r2SCAN predicts that cubic Hf1 Mn4 Sc1 (F-43m) has a bulk modulus of 83 GPa.
r2SCAN gives AuCu3-type UGe3 (Pm-3m) a plasma frequency of 5.11 eV, a rms Fermi velocity of 4.95 ×10⁵ m/s and a resistivity times mean free path of 11.5 ×10⁻¹⁶ Ω m².
r2SCAN + SOC predicts that hexagonal In2 S5 Zn2 (P6_3mc) has a r2SCAN gap with the coupling of 0.37 eV. Experimentally, it has an optical gap of 2.5 eV (hexagonal, 300 K, from fundamental absorption edge).
r2SCAN shifted to the HSE06 gap gives AgCrS2 (R-3m) a calculated onset above band gap of 0.56 eV, an onset of direct absorption at 10 per μm of 2.76 eV, a direct absorption at 589 nm of 0.00 per μm and an efficiency of an ideal solar cell 0.5 μm thick by direct absorption of 8.9 %.
HSE06 gives cotunnite HfO2 (Pnma) a calculated band gap of 5.0 eV. Experiment gives HfO2 (monoclinic, P21/c) a band gap of 6.0 eV (approximate).
r2SCAN+rVV10 shifted to the HSE06 gap gives trigonal Br1 I1 Sn1 (P3m1) a calculated onset above band gap of 0.23 eV, an onset of direct absorption at 10 per μm of 3.14 eV, a direct absorption at 589 nm of 0.00 per μm and an efficiency of an ideal solar cell 0.5 μm thick by direct absorption of 7.6 %.
r2SCAN predicts that a neutral krypton interstitial (Kr_i) in trigonal O6 U1 V2 (P-31m) (supercell of 27 atoms) (remark: doubtful) has a density of states within about 0.4 eV of the Fermi level of 0.316 states/eV per atom and a spin polarisation near the Fermi level of 64.57 %.
r2SCAN gives Sr2MgPuS5 (Cmc21) an energy above hull of 38 meV/atom, a cohesive energy of 4.63 eV/atom, a density of 4.56 g/cm³ and a formation energy with spin-orbit coupling of -2.051 eV/atom.
r2SCAN predicts that rhombohedral B2 Re1 (R-3m) (-1.6% (10-10) biaxial strain) has a strain normal to the (10-10) plane of 1.014 %.
r2SCAN+rVV10 predicts that tetragonal Al1 Ge1 Li1 Te4 (I-4) has a net moment of 0.0 μB per atom.
HSE06+D3 gives chalcopyrite AgInSe2 a calculated band gap of 1.0 eV. Measurements on AgInSe2 (I-42d) find a band gap of 1.2 eV (chalcopyrite, direct).
r2SCAN+rVV10 gives C5H11NO5S (P-1) a bulk modulus of 16 GPa.